compound  space group  functional  remark  result
Hg₄O₁₆PbSn₃Zn₄  P2  r²SCAN  with spin-orbit coupling  decomposition energy (negative if stable) 41 meV atom⁻¹
Ag₂O₆SbTa  Imm2  r²SCAN  -  decomposition energy (negative if stable) 20 meV atom⁻¹
BNPa  Cmcm  r²SCAN  with spin-orbit coupling  decomposition energy (negative if stable) 41 meV atom⁻¹
ordered Mg₀.₂₅Hg₀.₅Cd₀.₂₅Ge₀.₅Si₀.₅P₂  P-4  r²SCAN  -  decomposition energy (negative if stable) 20 meV atom⁻¹
Yb6Cu22Zn  Fm-3m  r²SCAN  -  decomposition energy (negative if stable) 23 meV atom⁻¹; electronic density of states at the Fermi level N(EF) 0.55 per eV per atom
Ta₃₃Zn₇  P2₁/m  r²SCAN  with spin-orbit coupling  decomposition energy (negative if stable) 91 meV atom⁻¹
As₃BCa₂Th₃  P6₃/mcm  r²SCAN  -  decomposition energy (negative if stable) 153 meV atom⁻¹; electronic density of states at the Fermi level N(EF) 0.78 per eV per atom
Cs₂CuNbTe₄  Fddd  r²SCAN  -  decomposition energy (negative if stable) -4 meV atom⁻¹
Ba₄Bi₂O₁₂TaY  P2/m  r²SCAN  -  decomposition energy (negative if stable) 12 meV atom⁻¹
O₄PaPr  I4₁/amd  r²SCAN  with spin-orbit coupling  decomposition energy (negative if stable) 31 meV atom⁻¹
Pd2Te  Pnma  r²SCAN  with spin-orbit coupling  decomposition energy (negative if stable) 33 meV atom⁻¹
Ag₂Hg₂Mg₂NaS₁₀Tl₃  C222  r²SCAN  -  decomposition energy (negative if stable) 31 meV atom⁻¹
AlSb₂Zr₂  P1  r2SCAN+rVV10  -  decomposition energy (negative if stable) 38 meV atom⁻¹; atomisation energy per atom 4.95 eV atom⁻¹; electronic density of states at the Fermi level N(EF) 0.38 per eV per atom